GeTa<sub>4</sub>Te<sub>4</sub> (space group Ibam, #72) by r²SCAN+rVV10 → cell volume (36 atoms) 960.1 Å³
MgCu<sub>2</sub>SnS<sub>4</sub> (space group P-42m, #111) by HSE06 hybrid DFT → cell volume (8 atoms) 166.4 Å³